Computed values

- P63/mmc V2AlC(0001) on P63/mmc MoSe2(0001): r²SCAN+rVV10 (remark: this method failed a lab check: work of separation) work of separation per unit area 1.79 J m⁻²
- K5Ti3F14 [P4/mnc, no. 128]: r²SCAN+U spacing between the uppermost valence band and the next one of like spin 0.00 eV
- K2NaNbOF5 [I4mm]: DFT-r2SCAN energy above hull (E_hull) 30 meV/atom, E_coh 4.72 eV atom⁻¹, ρ 3.30 g/cm³
- Ti2CuN [Cmcm, no. 63]: DFT-r2SCAN reflectance at 450 nm 48 %, reflectance at 550 nm 53 %, reflectance at 633 nm 53 %, reflectance at 650 nm 54 %
- (100) La3Pt4Al7 surface [C2/m, no. 12]: r²SCAN+rVV10 surface energy γ 1.40 J m⁻²
- Pd4AuS [C2/c, no. 15]: DFT-r2SCAN imaginary part of the interband dielectric function at 0.5 eV 59, imaginary part of the interband dielectric function at 0.75 eV 48, imaginary part of the interband dielectric function at 1 eV 34, imaginary part of the interband dielectric function at 1.25 eV 25, imaginary part of the interband dielectric function at 1.5 eV 23, imaginary part of the interband dielectric function at 2 eV 21
- (001) NpSi surface [Cmcm, no. 63], Si-terminated, with 2 Np beneath: DFT-r2SCAN m_loc of the uppermost Np sites 3.77 Bohr magnetons
- SrPb2SnBr8 [P2/m, no. 10]: r²SCAN+rVV10 electron effective mass m* 0.69 m0
- CaSnS2F [P4/nmm, no. 129]: r²SCAN+rVV10 Ca root mean square displacement (1D RMSD) at 0 K 0.049 Å, Sn root mean square displacement (1D RMSD) at 0 K 0.039 Å, S root mean square displacement (1D RMSD) at 0 K 0.056 Å, F root mean square displacement (1D RMSD) at 0 K 0.059 Å
- Ge4As2Te7 [R-3m, no. 166]: r²SCAN+rVV10 magnetization M 0.00 μB per atom
- interface between Pt and InAs(110): r²SCAN with HSE06 band edges (remark: this method failed a lab check: a barrier's change between two contacts on one III–V crystal; this method failed a lab check: a barrier's change between two nitrides or other such compounds on Si or Ge) Schottky barrier to the conduction band -0.312 eV, Schottky barrier to the valence band 0.561 eV
- Y2Co2Te [P6_3/mmc, no. 194]: DFT-r2SCAN partial DOS of Y 4d states at EF per eV and Y atom 0.48, partial DOS of Co 3d states at EF per eV and Co atom 0.22, partial DOS of Te 5s states at EF per eV and Te atom 0.006, partial DOS of Te 5p states at EF per eV and Te atom 0.054
- Ba2Pt3Ga [Pmm2, no. 25]: DFT-r2SCAN bulk modulus 71 GPa
- FeHf4S8 [C2/m]: DFT-r2SCAN magnetization M 0.00 μB per atom
- zinc-blende Si0.5Ge0.5, C_Si–Vac_Si, atomically ordered alloy: DFT-HSE06 (remark: C_Si–v_Si(-2) can rearrange into a lower defect; C_Si–v_Si can rearrange into a lower defect; shallow levels aren't counted) q_min (most negative stable charge) -2 e
- ScMgPdPt [P4mm]: DFT-r2SCAN reflectance at 450 nm 49 %, reflectance at 550 nm 53 %, reflectance at 633 nm 61 %, reflectance at 650 nm 62 %